Computed values

Cs$_2$NbBr$_4$I$_2$ in No. 139
functional: PET-OMat-S (machine-learned potential)
cell volume V: 748.4 Å³
number of formula units Z: 2

copper aluminum telluride in No. 115
functional: r²SCAN
cell volume V: 109.5 Å³
number of atoms in the cell: 4